SnSiO4 in Cmmm by SevenNet-l3i5 (machine-learned potential) → cell volume (12 atoms) 121.8 Å³
KLaSiS4 in P21 by DFT (r2SCAN) → cell volume (Z = 2) 367.9 Å³, volume per atom 26.28 Å³